## Cu(HSO4)2 (P21/c)
r2SCAN meta-GGA results
hole effective density of states (Nv) at 300 K: 9.3e+19 cm^-3
ΔE to next VB (same spin): 0.18 eV
depth of the opposite-spin valence-band top below the VBM: 0.52 eV

## Ca2Cu4Sn3Ge (P-4m2)
r2SCAN meta-GGA results
reflectance (λ = 450 nm): 41 %
reflectance (λ = 550 nm): 44 %
reflectance (λ = 633 nm): 64 %
reflectance (λ = 650 nm): 67 %

## BaAuGa2 (R-3m)
r2SCAN meta-GGA results
absorption cross section per unit volume of a small sphere in water from 400 to 700 nm: 21 μm²/μm³
absorption cross section per unit volume of a small sphere in water from 700 to 1350 nm: 8.5 μm²/μm³

## HfTi2C2N (P3m1)
DFT-LDA results
average volume per atom: 10 Å³ per atom

## La2Pd3AuSi4 (P-4m2)
r2SCAN meta-GGA results
average QTAIM charge of La: 1.59 e
average QTAIM charge of Pd: -1.01 e
average QTAIM charge of Au: -1.01 e
average QTAIM charge of Si: 0.22 e

## K2MnI2Br2 (C2/m)
r²SCAN+U+rVV10 results
average volume per atom: 35 Å³ per atom

## Sr4Zn3F14 (P-62m)
r2SCAN meta-GGA results
V_zz(Zn): 5.72 ×10²¹ V/m²
η of the EFG at Zn: 0.31
magnitude of C_Q(Zn): 16.9 MHz
frequency of the uppermost Zn NQR line: 4.97 MHz

## Nb3Mn3Ge2Si (P-62m)
r2SCAN meta-GGA results
largest magnetic moment from the spin density integrated over an atomic sphere: 3.18 Bohr magnetons